First-principles data

According to r2SCAN+rVV10, Ba2InGaSe5 in Cmc21 has a conduction-band effective mass of 0.43 m₀.

According to r2SCAN+U, the neutral point defect V(Fe) in As1 Fe1 O4 in P-1 (μ_Fe at the Fe-rich limit) has a change in net magnetic moment of 4 μB.

At the r2SCAN with HSE06 band edges level, the point defect V(S) in Ag1 P1 S4 Zn1 in Pna21 (4a site at x = 0.17, y = 0.95, z = 0.85, growth conditions giving the lowest defect formation energy) (remark: further charges may be stable) shows a formation energy ΔEf with the Fermi level at the center of the bandgap of 1.55 eV.

According to HSE06, Co2P5O15 in P2/c has a computed VBM–CBM gap of 0.00 eV.

At the r2SCAN+rVV10 with HSE06 band edges level, the L21 Co2MnGe(111)/rhombohedral Ge4As2Te7(0001) interface (remark: this method failed a lab check: a barrier's change between two metals on one substrate) shows a p-type Schottky barrier height of 0.22 eV.

At the r2SCAN level, Ge5 Pt2 in C2/c shows a DOS(EF) (with SOC) of 0.21 per eV per atom.

At the r2SCAN+rVV10 level, Be1 Te4 Zn3 in P-43m (T = 300 K) shows a lattice thermal conductivity of 16 W/m·K, an isotopically pure lattice thermal conductivity of 17 W/m·K, a lattice thermal conductivity at a grain size of 100 nm of 6.2 W/m·K, a lattice thermal diffusivity of 11 mm²/s, a CV of 1.45 MJ/(m³ K) and a Cv-weighted anharmonic phonon linewidth as % of frequency of 0.66.

At the r2SCAN+rVV10 level, S4 Sn1 Y2 in Fd-3m shows a stiffness coefficient c11 of 68.2 GPa, a stiffness coefficient c12 of 53.8 GPa and a stiffness coefficient c44 of 6.3 GPa.

According to Stillinger-Weber (force field), Hg1 S1 Se3 Zn3 in Cm (remark: without LO-TO splitting) has a maximum zone-center phonon frequency (no LO-TO splitting) of 429 cm⁻¹.

At the HSE06 level, O3 Te1 in Pnma shows an electronic contribution to the dielectric constant of 4.20, a real part of the refractive index of 2.05, an optical anisotropy Δn of 0.044, a R (below Eg) of 0.118 and an αe of 5.81 Å³ per formula unit.

According to r2SCAN, Al3 Pd1 Sn2 Y3 in P-62m has an EFG tensor eigenvalue Vzz for Y of -1.15 ×10²¹ V/m², a ηQ(Y) of 0.79, an EFG tensor eigenvalue Vzz for Pd of -1.22 ×10²¹ V/m², a ηQ(Pd) of 0.00, a size of the Pd NMR quadrupolar coupling CQ of 19.5 MHz and a frequency of the uppermost Pd NQR line of 5.84 MHz.

At the r2SCAN level, Hf5 Si3 in P63/mcm shows a partial DOS of Hf 5d states at EF per eV and Hf atom of 0.50 and a partial DOS of Si 3p states at EF per eV and Si atom of 0.071.

According to r2SCAN, Ag1 Au1 Nb2 Se4 in P-3m1 has a CIELAB lightness L* of 63, a CIE a* of 7, a yellowness (b*) of -6 and a metric chroma C*ab of 9.

At the HSE06 level, the point defect Ge(i) in Ge2 N6 Sr5 in C2/c shows a (+2/+4) CTL above the VBM of 0.88 eV, a (+2/+4) CTL below the CBM of 1.63 eV, a (0/+2) CTL above the VBM of 1.75 eV, a (0/+2) CTL below the CBM of 0.76 eV and a (-1/0) CTL above the VBM of 1.93 eV.

At the r2SCAN+rVV10 level, As1 La3 Se6 in Cmc21 shows an electron effective mass along the a axis of 0.80 m₀, a me* along b of 1.6 m₀ and an electron effective mass along the c axis of 3.1 m₀.

At the r2SCAN level, Al1 As3 O12 Ti1 Tl2 in P213 shows an atomic volume of 13.6 A^3/atom.

At the r2SCAN level, C2 Hf1 Nb2 in C2/m shows a lattice parameter a of 5.429 Å, a lattice constant b of 9.860 Å and a lattice parameter c of 3.227 Å.

According to r2SCAN+rVV10 shifted to the HSE06 gap, Ag1 Ba1 Bi1 Ca1 in F-43m has an α_direct at λ = 589 nm of 26 per μm and an ideal solar conversion efficiency of a 0.5 micron thick PV cell without phonon-assisted absorption of 0.9 %.

According to r2SCAN, the neutral point defect V(Ga) in Co1 Ga3 in P42/mnm (Ga-rich growth conditions, 4c site at fractional coordinates (0, 0.5, 0)) has a defect formation energy of 0.53 eV.

At the r2SCAN+U level, MgCoCr4O8 in I-4m2 shows a B0 of 192 GPa.

According to r2SCAN, O2 Sr1 in C2/c has a pressure coefficient of the highest-frequency mode of 8.3 cm-1/GPa, a Grüneisen parameter γi of the highest-wavenumber mode of 0.57 and an elastic bulk modulus of 61 GPa.

According to HSE06+D3, Be2 I1 Sb1 in I-42d has a computed VBM–CBM gap of 2.25 eV.

At the r2SCAN+rVV10 level, a-Ga14Ge27Si13Te46 (remark: a learned potential made the glass) shows a harmonic heat capacity at 500 K of 0.266 J/(g K) and a harmonic heat capacity at 600 K of 0.268 J/(g K).

According to r2SCAN+rVV10, ScPS4 in P-1 (at 300 K) has a 50% thermal conductivity accumulation frequency at 100 nm grain size of 53 cm⁻¹ and a 90% thermal conductivity accumulation frequency at 100 nm grain size of 153 cm⁻¹.